Calculated properties

DFT-r2SCAN predicts that wurtzite MnO (remark: not the ground state) has a cell volume V (4 atoms) of 54.11 Å³ and a volume per atom of 13.53 Å³.
DFT-PBE predicts that YGaAlN3 [Cm, monoclinic] has a cell volume V (Z = 4) of 326.1 Å³.
PET-OMat-S+D3(BJ) (machine-learned potential) gives InGa2Te3 [Cm, monoclinic] a cell volume V of 755.1 Å³, a number of formula units Z of 4 and a volume per atom of 31.46 Å³.
MACE-MPA-0 (machine-learned potential) gives PtAg5 [P2/m] a cell volume V of 104.8 Å³ and a number of formula units Z of 1.
DFT-r2SCAN gives CsK(ClO4)2 [P2_1/m, monoclinic] a cell volume V of 415.9 Å³, a number of formula units Z of 2 and a volume per atom of 17.33 Å³.
DFT-r2SCAN predicts that Mo12IrRh3 [Fm-3, cubic] has a cell volume V of 978.4 Å³, a number of formula units Z of 4 and a volume per atom of 15.29 Å³.
DFT-PBE predicts that Ca3NSb [Pm-3m, cubic] has a cell volume V (Z = 1) of 115.7 Å³.
DFT-r2SCAN predicts that V2W [P-3m1, trigonal] has a cell volume V (3 atoms) of 42.45 Å³.
PBE+U predicts that KNiVO4 [R-3] has a cell volume V (hexagonal axes) of 651.8 Å³, a number of atoms in the cell of 42 and a volume per atom of 15.52 Å³.
SCAN gives TaTiPd2Cu2Al2 [P-4m2, tetragonal] a cell volume V (Z = 1) of 114.2 Å³.
vdW-DF3-opt1 predicts that Ca3In2O6 [I4/mmm, tetragonal] has a cell volume V of 315.2 Å³, a number of atoms in the cell of 22 and a volume per atom of 14.33 Å³.
DFT-r2SCAN predicts that SrAg2S2 [P-3m1, trigonal] has a cell volume V (5 atoms) of 111.5 Å³.